Crystal & Symmetry & Functional & Result \\
\hline
In4 Pd1 Sr1 & Cmcm & SOGGA11 & volume of the conventional unit cell (24 atoms) 634.2 Å³ \\
Cd3 Mg2 Te5 & I4̄m2 & WC & volume of the unit cell (20 atoms) 673.9 Å³ \\
Cd1 O7 S2 & P1 & r2SCAN meta-GGA & volume of the conventional unit cell (Z = 2) 290.2 Å³ \\
Hf1 Rb4 Te4 & I4̄2m & HSE06 hybrid DFT & conventional cell volume (18 atoms) 840.9 Å³ \\